## MgGa2Te4 (Ama2)
r2SCAN results
formation energy: -0.57 eV/atom

## InNb4Te8 (Imm2)
r2SCAN+rVV10 results
magnetic moment: 0.08 μB/atom

## NH4CoPO4·H2O (Pnma)
r2SCAN+U+rVV10 results
field gradient Vzz (N): 0.99 ×10²¹ V/m²
field gradient's asymmetry (N): 0.85
quadrupole coupling size (N): 0.487 MHz
highest NQR line (N): 0.469 MHz
field gradient Vzz (Co): 10.1 ×10²¹ V/m²
field gradient's asymmetry (Co): 0.37

## ordered In0.5Al0.5WO4 (P-3m1)
r2SCAN+U results
energy above hull: 119 meV/atom
density: 5.40 g/cm³

## Sr2Mg5Si3 (P4mm), neutral Si vacancy (site 2 of 3), 30-atom cell
HSE12 results
density of states within about 0.4 eV of the Fermi level: 0.187 states/eV per atom

## RbGdBeF6 (P21/m)
r2SCAN results
nearest neighbours (Be–F): 1.53 Å
nearest neighbours (Gd–F): 2.30 Å
nearest neighbours (Rb–F): 2.84 Å

## ScCrO2Br2 (Pmm2)
r2SCAN+U+rVV10 results
electron mass (along a): 0.77 m_e
electron mass (along c): 2.0 m_e
electron mass (along b): 7.0 m_e

## Ge(BF4)2 (C2)
r2SCAN+rVV10 results
hole density of states mass: 11 m_e
effective density of valence states at 300 K: 9.5e+20 per cm³
distance to the next valence band: 1.03 eV